Simulation summary

[r2SCAN+rVV10] C13H18ClNO (space group P-1): ΔH_f = -0.14 eV/atom
[r2SCAN+rVV10] rhombohedral Sc4S (space group R-3m): ΔH_f = -0.80 eV/atom
[r2SCAN+rVV10] Sr4IrCl3 (space group P2/c): ΔH_f = -1.64 eV/atom
[HSE06+D3] monoclinic W2PO8F (space group C2): ΔH_f = -2.17 eV/atom
[DFT (PBEsol)] NaBa2AgBr6 (space group R3): ΔH_f = -1.79 eV/atom
[r2SCAN meta-GGA] tetragonal Pt4NiY2Si3 (space group P-4m2): ΔH_f = -1.06 eV/atom
[r2SCAN+U+rVV10] triclinic Au2MnF8 (space group P-1): ΔH_f = -1.63 eV/atom
[r2SCAN meta-GGA] hexagonal AuBaAs (space group P6_3/mmc): ΔH_f = -1.08 eV/atom